Computed values

SrAl₂Te₄ (I4/m); DFT-HSE06; calculated least direct gap 2.80 eV; calculated band gap with spin-orbit coupling 2.07 eV; calculated least direct gap with spin-orbit coupling 2.77 eV
Ba₂CeThAs₄ (Imma); DFT-HSE06; calculated least direct gap 0.73 eV
NaCaTiTaO₆ (Pc); DFT-r2SCAN; calculated least direct gap 3.01 eV
Nb₃SI₄Br₃ (P3m1); DFT-HSE06; calculated least direct gap 1.52 eV; calculated band gap with spin-orbit coupling 1.38 eV; calculated least direct gap with spin-orbit coupling 1.38 eV